{"formula": "C12H8N2O7S", "sg": "Cc", "xc": "r2SCAN+rVV10", "hole effective mass along [010] [m0]": 1.9, "m*h,a [m0]": 2.3}
{"formula": "MgMn5Br12", "sg": "C2/m", "xc": "r2SCAN+U+rVV10", "m*h,a [m0]": 1.6, "hole effective mass along [010] [m0]": 1.6}
{"formula": "C9H7FO4", "sg": "P-1, no. 2", "xc": "r2SCAN+rVV10", "hole effective mass mh* at 3° from [010] [m0]": 3.9, "effective hole mass along a direction tilted 18° from the normal to the a–b plane [m0]": 35}
{"formula": "NaBNH5", "sg": "Pbca", "xc": "r2SCAN+rVV10", "m*h,a [m0]": 2.3, "hole mass parallel to the c-axis [m0]": 8.2, "hole effective mass along [010] [m0]": 26}
{"formula": "Na3ThC4O12", "sg": "R32, no. 155", "xc": "DFT (r2SCAN)", "hole effective mass mh* in the (001) plane [m0]": 21, "hole mass parallel to the c-axis [m0]": 40}
{"formula": "Zr2N2Se", "sg": "P-3m1", "xc": "DFT (r2SCAN)", "hole effective mass mh* in the (001) plane [m0]": 0.69, "hole mass parallel to the c-axis [m0]": 0.37}
{"formula": "Tl3La3ZrS8", "sg": "R-3m", "xc": "r2SCAN+rVV10", "hole effective mass mh* in the (001) plane [m0]": 0.87, "hole mass parallel to the c-axis [m0]": 0.30}
{"formula": "BaZn2P2", "sg": "Pnma", "xc": "DFT (r2SCAN)", "m*h,a [m0]": 0.27, "hole mass parallel to the c-axis [m0]": 0.76, "hole effective mass along [010] [m0]": 0.95}
{"formula": "ScSrPO", "sg": "Pmc2_1, no. 26", "xc": "DFT (r2SCAN)", "hole effective mass along [010] [m0]": 0.56, "m*h,a [m0]": 0.78, "hole mass parallel to the c-axis [m0]": 0.82}
{"formula": "GaHg2LiS4", "sg": "I-42m, no. 121", "xc": "DFT (r2SCAN)", "hole effective mass mh* in the (001) plane [m0]": 0.85, "hole mass parallel to the c-axis [m0]": 0.94}
{"formula": "Mg2Ba2As2O", "sg": "C2/m, no. 12", "xc": "DFT (r2SCAN)", "hole effective mass along [010] [m0]": 0.47, "effective hole mass along a direction tilted 3° from the normal to the a–b plane [m0]": 1.4, "hole effective mass at 3° from the a axis [m0]": 1.9}
{"formula": "WSc3O7", "sg": "C222_1, no. 20", "xc": "r2SCAN+U", "hole effective mass along [010] [m0]": 3.9, "m*h,a [m0]": 6.2, "hole mass parallel to the c-axis [m0]": 11}